crystal  space group  method  result
Al<sub>2</sub>SSe<sub>2</sub>  I4<sub>1</sub>md  rev-vdW-DF2  unit cell volume (20 atoms) 539.9 Å³
K2NiF4-type dipotassium tetrafluorozincate  -  r2SCAN+D3(BJ)  unit cell volume 210.6 Å³; number of atoms in the cell 14
GeSi<sub>7</sub>  P-4m2  PET-OMAD-S (machine-learned potential)  unit cell volume 162.6 Å³; number of formula units Z 1
HfBaAsPO<sub>8</sub>  Cm  DFT-PBEsol  unit cell volume 365.5 Å³; number of atoms in the cell 24; volume per atom 15.23 Å³
Re<sub>2</sub>Ta<sub>2</sub>S<sub>7</sub>Te  P3m1  r2SCAN+D3(BJ)  unit cell volume 232.8 Å³; number of formula units Z 1
Rb₂KAsClF₅  I4mm, no. 107  DFT-PBEsol  unit cell volume 480.1 Å³; number of atoms in the cell 20
Al3O4  C2/c  DFT-r2SCAN  unit cell volume 1323 Å³; number of formula units Z 20; volume per atom 9.450 Å³
FeZr<sub>6</sub>Sb<sub>2</sub>  P-62m  DFT-HSE06  unit cell volume 189.2 Å³; number of atoms in the cell 9
NaRbO  P4/nmm  DFT-PBEsol  unit cell volume (6 atoms) 106.5 Å³
hafnon (hafnium(IV) silicate)  -  DFT-PBEsol  unit cell volume 256.6 Å³; number of formula units Z 4
CsNiCl3  P63/mmc  DFT-PBE  unit cell volume 281.5 Å³; number of formula units Z 2
ZnMgSi<sub>2</sub>P<sub>4</sub>  I-4  DFT-PBEsol  unit cell volume 315.7 Å³; number of formula units Z 2